First-principles data

PET-OMat-S (machine-learned potential) gives La2Co3Ge (space group R-3m) a unit-cell volume (hexagonal axes, Z = 3) of 308.5 Å³ and a volume per atom of 17.14 Å³.

r²SCAN+rVV10 gives Hg<sub>2</sub>SO<sub>4</sub> (space group P1) a unit-cell volume of 114.4 Å³ and a number of formula units Z of 1.

optB86b-vdW gives Au<sub>3</sub>In<sub>2</sub>Sn (space group R32) a unit-cell volume (hexagonal axes) of 406.1 Å³ and a number of atoms in the cell of 18.

r²SCAN+rVV10 gives PbCO3 (space group R3m) a unit-cell volume (hexagonal axes) of 191.4 Å³ and a number of formula units Z of 3.

BEEF-vdW gives alpha-cristobalite SiO<sub>2</sub> (space group P4<sub>1</sub>2<sub>1</sub>2) a unit-cell volume of 173.7 Å³ and a number of atoms in the cell of 12.

r2SCAN meta-GGA predicts that Pd<sub>8</sub>TeS (space group P-4) has a unit-cell volume of 160.3 Å³ and a number of formula units Z of 1.

vdW-DF3-opt1 predicts that ordered Hf<sub>2.5</sub>Zr<sub>0.5</sub>GaN (space group Amm2) has a unit-cell volume of 323.2 Å³ and a number of atoms in the cell of 20.

SevenNet-0+D3(BJ) (machine-learned potential) gives SrGdF<sub>5</sub> (space group P4/mmm) a unit-cell volume of 94.96 Å³ and a number of atoms in the cell of 7.

HSE06 hybrid DFT predicts that Ir7Sn (space group Fm-3m) has a unit-cell volume (32 atoms) of 466.4 Å³ and a volume per atom of 14.57 Å³.

DFT (PBEsol) gives Cu<sub>2</sub>InAlO<sub>4</sub> (space group P-6m2) a unit-cell volume of 188.2 Å³ and a number of formula units Z of 2.

r²SCAN+rVV10 predicts that NaTa(BO<sub>3</sub>)<sub>2</sub> (space group R-3) has a unit-cell volume (hexagonal axes) of 321.0 Å³, a number of formula units Z of 3 and a volume per atom of 10.70 Å³.

DFT (PBEsol) predicts that Fe<sub>2</sub>NiPd (space group P4/nmm) has a unit-cell volume of 96.02 Å³, a number of atoms in the cell of 8 and a volume per atom of 12.00 Å³.

PET-OMat-S (machine-learned potential) gives Pb<sub>2</sub>CdSSe<sub>2</sub> (space group I4mm) a unit-cell volume (Z = 2) of 325.0 Å³.

r²SCAN+U+rVV10 gives ZrMoO<sub>2</sub>F<sub>6</sub> (space group Amm2) a unit-cell volume (20 atoms) of 251.8 Å³.

HSE06 hybrid DFT gives Sr<sub>2</sub>SnIrO<sub>6</sub> (space group C2/m) a unit-cell volume (Z = 2) of 254.3 Å³.

DFT (PBEsol) gives SnSi<sub>7</sub>C<sub>4</sub>Ge<sub>4</sub> (space group P3m1) a unit-cell volume of 244.1 Å³ and a number of formula units Z of 1.

DFT (PBEsol) predicts that Pb<sub>3</sub>Se<sub>2</sub>I<sub>2</sub> (space group C2/m) has a unit-cell volume (Z = 2) of 495.3 Å³.

HSE06 hybrid DFT predicts that Lu<sub>2</sub>Cu<sub>2</sub>SrPbS<sub>6</sub> (space group Amm2) has a unit-cell volume of 508.7 Å³, a number of atoms in the cell of 24 and a volume per atom of 21.20 Å³.

r2SCAN meta-GGA predicts that Sr2AuAs (space group P21/m) has a unit-cell volume of 232.7 Å³, a number of atoms in the cell of 8 and a volume per atom of 29.09 Å³.

r2SCAN meta-GGA predicts that CuAg<sub>2</sub>Ni<sub>3</sub>O<sub>6</sub> (space group C2/m) (remark: doubtful) has a unit-cell volume of 246.7 Å³, a number of atoms in the cell of 24 and a volume per atom of 10.28 Å³.

rVV10 predicts that BiTeCl (space group P6<sub>3</sub>mc) has a unit-cell volume (Z = 2) of 201.6 Å³ and a volume per atom of 33.60 Å³.

PBE+U predicts that NaTlV<sub>2</sub>O<sub>6</sub> (space group C2/c) has a unit-cell volume of 662.8 Å³, a number of formula units Z of 4 and a volume per atom of 16.57 Å³.

r²SCAN+rVV10 gives Ruddlesden-Popper Sr<sub>2</sub>ZrO<sub>4</sub> a unit-cell volume (14 atoms) of 214.6 Å³ and a volume per atom of 15.33 Å³.

r2SCAN meta-GGA gives chalcopyrite ZnGeSb2 (space group I-42d) a unit-cell volume of 455.4 Å³ and a number of formula units Z of 4.

DFT-LDA gives ordered In<sub>0.5</sub>AlGa<sub>0.5</sub>S<sub>3</sub> (space group R3) a unit-cell volume (hexagonal axes, 30 atoms) of 540.2 Å³ and a volume per atom of 18.01 Å³.

r²SCAN+D3(BJ) predicts that C14H20AuF12N2O2 (space group P2/c) has a unit-cell volume of 974.7 Å³, a number of atoms in the cell of 102 and a volume per atom of 9.556 Å³.

PET-OMAD-S (machine-learned potential) predicts that SnHgSTe (space group R3m) has a unit-cell volume (hexagonal axes, 12 atoms) of 395.4 Å³ and a volume per atom of 32.95 Å³.

r²SCAN+rVV10 gives Ba<sub>2</sub>Ag<sub>2</sub>Te<sub>3</sub> (space group C2/m) a unit-cell volume (Z = 4) of 925.1 Å³.

vdW-DF3-opt2 gives ordered Al<sub>0.25</sub>Ga<sub>0.75</sub>SF (space group P3m1) a unit-cell volume of 230.5 Å³ and a number of atoms in the cell of 12.

MACE-MPA-0 (machine-learned potential) predicts that La<sub>4</sub>Se<sub>3</sub>S<sub>2</sub>O<sub>2</sub> (space group Amm2) has a unit-cell volume of 550.4 Å³ and a number of atoms in the cell of 22.

r2SCAN meta-GGA gives CoP<sub>2</sub> (space group P2<sub>1</sub>/c) a unit-cell volume of 155.2 Å³ and a number of formula units Z of 4.

DFT (PBEsol) gives RbO<sub>2</sub>Cl (space group C2/c) a unit-cell volume of 381.2 Å³ and a number of atoms in the cell of 16.